{"compound": "HfSi3C4", "space_group": "P3m1", "method": "PBEsol", "cell volume (8 atoms) [Å³]": 93.06}